First-principles data

trigonal Mg₆Rh₂Ag (space group P3̄m1, no. 164); DFT-r2SCAN; states at the Fermi level 0.48 per eV per atom